Computed values

Q: What does DFT (r2SCAN) give for the aluminum chromium oxide AlCrO<sub>3</sub> (space group R-3, No. 148)?
A: The AFM–PM transition temperature T<sub>N</sub> is 197 K, the MFA critical temperature T<sub>c</sub> is 406 K, the Curie–Weiss temperature is -406 K, the magnon bandwidth is 73 meV, the maximum magnon velocity v<sub>max</sub> is 22 km/s and the lowest spin-wave speed c<sub>min</sub> is 7.0 km/s.